Computed values

ScCrTaO7 [P-1]; r²SCAN+rVV10; total magnetic moment: 0.00 μB/formula unit
Zn4AlPS4 [Imm2]; r2SCAN; total magnetic moment: 0.00 μB/formula unit
FePd13 [C2/m]; r2SCAN; total magnetic moment: 7.96 μB/formula unit
orthorhombic perovskite NaVF3; r²SCAN+U; total magnetic moment: 0.00 μB/formula unit
RbKAuSb [Pmmn]; r²SCAN+rVV10; total magnetic moment: 0.00 μB/formula unit
wolframite-type ScTaO4 [P2/c]; r2SCAN; total magnetic moment: 0.00 μB/formula unit
BeAl2SiO6 [P21/c]; r2SCAN; total magnetic moment: 0.00 μB/formula unit
ZnNiFeF6 [P42nm]; r²SCAN+U; total magnetic moment: 2.00 μB/formula unit
Nb3Fe20B6 [Fm-3m]; r2SCAN; total magnetic moment: 42.94 μB/formula unit
Ti4S3O3 [C2]; AM05+U (remark: another spin order may be lower); total magnetic moment: 3.50 μB/formula unit
K7Pd6Se12I [R3m]; r2SCAN; total magnetic moment: 0.00 μB/formula unit
Li2FeSiO4 [I-42m]; r²SCAN+U; total magnetic moment: 0.00 μB/formula unit
Cu3(SeO3)2F2 [C2/m]; r²SCAN+rVV10; total magnetic moment: 0.00 μB/formula unit
pyrite-type PtP2 [Pa-3]; r2SCAN; total magnetic moment: 0.00 μB/formula unit
Co2Pt2SnSb [R3m]; PBEsol (remark: another spin order may be lower); total magnetic moment: 3.73 μB/formula unit
YMn4Sn [F-43m]; r2SCAN; total magnetic moment: 0.00 μB/formula unit
CoS2O6F2 [P-3]; rVV10; total magnetic moment: 3.00 μB/formula unit
CaCoSi [P4/nmm]; r2SCAN; total magnetic moment: 0.00 μB/formula unit
Pa3Pu2O9 [I-4m2]; r2SCAN; total magnetic moment: 13.00 μB/formula unit
beta-ZrNCl; PBE; total magnetic moment: 0.00 μB/formula unit
Ca2PtO4 [Pbam]; HSE06; total magnetic moment: 0.00 μB/formula unit
ZrOSe [P4/nmm]; r²SCAN+rVV10; total magnetic moment: 0.00 μB/formula unit
antiperovskite MgNi3C; r2SCAN (remark: the magnetic order is undecided); total magnetic moment: 0.54 μB/formula unit
ZrCl [R-3m]; PBE; total magnetic moment: 0.00 μB/formula unit